r2SCAN with HSE06 band edges gives a B vacancy defect in B1 Cl1 O7 Tm4 (P2₁/c) (remark: 4f levels left out) a (2+/+) level relative to the valence band maximum of 0.53 eV, a (2+/+) level's depth below the conduction band minimum of 6.00 eV, a (+/0) level relative to the valence band maximum of 1.43 eV, a (+/0) level's depth below the conduction band minimum of 5.10 eV, a (0/-) level relative to the valence band maximum of 2.02 eV and a (0/-) level's depth below the conduction band minimum of 4.51 eV.
hybrid DFT (HSE06) gives the (100) surface of Ag2CdGeS4 (I-42m) (11.2 Å film) an E_vac − E_CBM of 4.88 eV.
r2SCAN+rVV10 gives the (100) surface of Hg2 S1 Te1 (P-4m2) (terminated by a half layer of HgTe, with HgS beneath) a vertical relaxation of surface mercury (negative towards the centre of the slab) of -1.00 angstrom and a vertical relaxation of surface tellurium (negative towards the centre of the slab) of 0.41 angstrom.
GW (G₀W₀@r2SCAN) gives Mg1 O6 Pd3 (Cmmm) a computed energy band gap of 1.07 eV.
DFT-PBE predicts that iron monoaluminide (FeAl) (Pm-3m) has a total magnetic moment per atom of 0.35 μ_B/atom.
DFT (r2SCAN) gives RbUIrO6 (Imma) a main component Vzz of the EFG tensor at Rb of 0.76 ×10²¹ V/m², a magnitude of e²qQ/h at the Rb site of 2.45 MHz and a highest nuclear quadrupole resonance frequency of rubidium of 1.23 MHz.
DFT (r2SCAN) predicts that Cd2 Ge1 P4 (Pnma) has a Cd root mean square displacement (1D RMSD) at 0 K of 0.045 angstrom, a Ge root mean square displacement (1D RMSD) at 0 K of 0.041 angstrom and a P root mean square displacement (1D RMSD) at 0 K of 0.050 angstrom.
hybrid DFT (HSE06) gives a N vacancy defect in calcium diazide (Ca(N₃)₂) (Fddd) (16g site at (0.12, 0.12, 0.5)) a (+/0) level relative to the valence band maximum of 3.71 eV and a (+/0) level's depth below the conduction band minimum of 1.06 eV.